Calculated properties

Bi₃GaS₆ (space group Cmc2₁), Fe_{Ga} defect, growth conditions giving the lowest defect formation energy / r²SCAN+rVV10 with HSE06 band edges (remark: further charges may be stable) / energy of defect formation with the Fermi level at the gap centre: 0.54 eV
Fm-3m Fe3Si(111) on P-3m1 La2O2S(0001) / r²SCAN+rVV10 / closest atomic contact across the interface: 1.88 Å / interfacial dipole shift: 0.985 eV
Sn3Ge13 (space group Cm), neutral Ge vacancy (site 4 of 9), 32-atom cell, Sn-rich / DFT-PBEsol / E_f: 2.1 eV
Pb₂Zn₂Se₃Te (space group R3m), lattice fixed to that of Cd₂Zn₂Se₃Te / M06-SX / calculated smallest valence-to-conduction band gap at the same k-point: 1.478 eV
Cu₂Mg₇O₉ (space group P1̄) / r²SCAN and HSE06 / high-frequency dielectric constant: 3.49 / ε_ionic: 8.55 / refractive index (RI): 1.87 / birefringence δ: 0.119 / below-gap reflectance: 0.092 / clamped-ion polarisability: 18.3 Å³ per formula unit
KBe₂P₃O₁₀ (space group C2/c) / DFT-r2SCAN / shortest P–O bond length: 1.50 Å / shortest Be–O bond length: 1.61 Å / shortest K–O bond length: 2.82 Å
CsGaOF2 (space group Pbcm), (010) surface / DFT-r2SCAN / surface ionization potential: 6.3 eV
InGa2Al3As6 (space group P3m1) / DFT-r2SCAN / mh* (harmonic average over directions): 0.264 m_e